Calculated properties

r2SCAN+rVV10 predicts that SrLaCuTe2Se (space group Cmcm) has an effective mass of electrons along the crystallographic a axis of 0.37 m_0, an electron effective mass along [010] of 0.82 m_0 and an electron effective mass along [001] of 0.96 m_0.
r2SCAN+rVV10 predicts that PdTe (space group R-3m) has a N(E_F) of 0.49 per eV per atom.